Computed values

We ran r2SCAN on cubic perovskite BaCrO3 (space group Pm-3m) and found that its shear modulus is 110 GPa and its Young's modulus is 274 GPa.

We ran HSE06 on a Cr atom occupying a Zn lattice site in orthorhombic ZnSiN2 and found that its zero phonon line (electron capture at charge +1) is 2.61 eV, its relaxation energy (electron capture at charge +1) is 0.75 eV, its mean phonon energy (electron capture at charge +1) is 85 meV, its lower bound on the Huang Rhys factor (electron capture at charge +1) is 8.8, its classical barrier to nonradiative capture (electron capture at charge +1) is 1.14 eV and its emission peak if radiative (electron capture at charge +1) is 1.86 eV.

When Sr4PdZn (space group C2/c) is calculated with r2SCAN, the quadrupole coupling size (Zn) is 3.97 MHz and the highest NQR line (Zn) is 1.19 MHz.

When Ba4MnSn3O12 (space group Im-3m) is calculated with r2SCAN+U, the bulk modulus is 160 GPa.